Simulation summary

gold fluoride Au2F5 [P-1]; DFT (r2SCAN); volume 15.2 Å³ per atom
In4SbTe3 [I4/mmm], (100)-oriented surface, 9.2 Å thick film; DFT (PBEsol) (remark: doubtful); DOS near EF (about ±0.2 eV) 0.393 states/eV per atom